Formula & Method & Interface energy [J/m²] \\
\hline
CoSi/CdS(0001) & r2SCAN meta-GGA & 1.70 \\